Computed values

When amorphous As-S-Se (34 at.% S and 21 at.% Se, balance As) is calculated with r2SCAN+rVV10 (remark: a learned potential made the glass), the vibrational entropy at 300 K is 4.47 k_B per atom and the zero-point energy is 32.6 meV/atom. When Co-P-B glass (18 at.% P and 5 at.% B, balance Co) is calculated with DFT-r2SCAN (remark: a learned potential made the glass), the vibrational entropy at 300 K is 3.24 k_B per atom and the zero-point energy is 43.5 meV/atom. We ran r2SCAN+rVV10 on amorphous Se-Sb-Ge (35 at.% Sb and 26 at.% Ge, balance Se) (remark: a learned potential made the glass) and found that its vibrational entropy at 300 K is 5.14 k_B per atom and its zero-point energy is 23.9 meV/atom. When amorphous Co42Fe38B20 is calculated with DFT-r2SCAN (remark: a learned potential made the glass), the vibrational entropy at 300 K is 3.02 k_B per atom and the zero-point energy is 48.6 meV/atom. When Ni-Hf-Si glass (28 at.% Hf and 6 at.% Si, balance Ni) is calculated with DFT-r2SCAN (remark: a learned potential made the glass), the vibrational entropy at 300 K is 4.07 k_B per atom and the zero-point energy is 32.1 meV/atom. We ran r2SCAN+rVV10 on amorphous titanium lanthanum aluminum oxide (Ti₀.₄La₀.₃₄Al₀.₂₆O₁.₇) (remark: a learned potential made the glass) and found that its vibrational entropy at 300 K is 2.31 k_B per atom and its zero-point energy is 71.3 meV/atom. We ran r2SCAN+rVV10 on amorphous gallium tin oxide (Ga₀.₇₈Sn₀.₂₂O₁.₆₁) (remark: a learned potential made the glass) and found that its vibrational entropy at 300 K is 2.30 k_B per atom and its zero-point energy is 70.8 meV/atom. When amorphous hafnium aluminum magnesium oxide (Hf₀.₅₇Al₀.₂₃Mg₀.₂O₁.₆₈₅) is calculated with r2SCAN+rVV10 (remark: a learned potential made the glass), the vibrational entropy at 300 K is 2.19 k_B per atom and the zero-point energy is 73.2 meV/atom. We ran r2SCAN+rVV10 on amorphous SiC₉ (ρ = 3.235 g/cm³) (remark: a learned potential made the glass) and found that its vibrational entropy at 300 K is 0.583 k_B per atom and its zero-point energy is 157 meV/atom. We ran r2SCAN+rVV10 on amorphous Nb78La22 oxide (remark: a learned potential made the glass) and found that its vibrational entropy at 300 K is 2.47 k_B per atom and its zero-point energy is 68.6 meV/atom. We ran r2SCAN+rVV10 on amorphous C:H (31 at.% H, ρ = 1.988 g/cm³) (remark: a learned potential made the glass) and found that its vibrational entropy at 300 K is 0.643 k_B per atom and its zero-point energy is 212 meV/atom. We ran DFT-r2SCAN on Al₉Y glass (remark: a learned potential made the glass; some cells are partly ordered) and found that its vibrational entropy at 300 K is 3.45 k_B per atom and its zero-point energy is 39.5 meV/atom. We ran r2SCAN+rVV10 on amorphous Zn64Al31In5 oxide (remark: a learned potential made the glass) and found that its vibrational entropy at 300 K is 2.44 k_B per atom and its zero-point energy is 69.2 meV/atom. When amorphous Si₀.₂₇₅C₀.₇₂₅:H (31 at.% H, ρ = 1.668 g/cm³) is calculated with r2SCAN+rVV10 (remark: a learned potential made the glass), the vibrational entropy at 300 K is 1.117 k_B per atom and the zero-point energy is 177 meV/atom. When amorphous tin indium gallium zinc oxide (Sn₀.₅₇In₀.₂Ga₀.₁₄Zn₀.₀₉O₁.₇₄) is calculated with r2SCAN+rVV10 (remark: a learned potential made the glass), the vibrational entropy at 300 K is 2.42 k_B per atom and the zero-point energy is 67.0 meV/atom. We ran DFT-r2SCAN on Ni-Zr-P glass (27 at.% Zr and 25 at.% P, balance Ni) (remark: a learned potential made the glass) and found that its vibrational entropy at 300 K is 3.57 k_B per atom and its zero-point energy is 38.6 meV/atom.